| Compound | Space group | Theory | Result |
|---|---|---|---|
| CoNi7 | P-6m2 | r2SCAN meta-GGA | unit-cell volume 84.40 Å³; number of formula units Z 1 |
| NaEuS2 | R-3m | r2SCAN meta-GGA | unit-cell volume (hexagonal axes) 285.7 Å³; number of formula units Z 3; volume per atom 23.81 Å³ |
| Mg3Pd4Au3Sn2 | P-3m1 | r2SCAN meta-GGA | unit-cell volume (Z = 1) 204.2 Å³ |
| Cu2GaAlTe4 | I-4 | MS-B86bl | unit-cell volume 439.5 Å³; number of formula units Z 2 |
| Ti3NiSi8 | Pm-3m | MACE-MPA-0 (machine-learned potential) | unit-cell volume 197.2 Å³; number of atoms in the cell 12 |
| InGaAsSb | P3m1 | GGA-PBEsol | unit-cell volume 113.6 Å³; number of formula units Z 1 |
| C16H18Cs2N4O12V2 | P-1 | r2SCAN+rVV10 | unit-cell volume (Z = 1) 587.0 Å³ |
| HfBeSi | I41md | r2SCAN+rVV10 | unit-cell volume (12 atoms) 167.9 Å³ |
| RbSn3As3 | Pnma | HSE06 hybrid DFT | unit-cell volume (28 atoms) 903.8 Å³ |
| MgAg2SnS4 | I-4 | r2SCAN+D3(BJ) | unit-cell volume (Z = 2) 375.9 Å³ |
| Ca2Ag | I4/mcm | HSE06 hybrid DFT | unit-cell volume 384.7 Å³; number of formula units Z 4 |
| chromous sulfide (CrS) | C2/c | r2SCAN+rVV10 | unit-cell volume (8 atoms) 130.6 Å³ |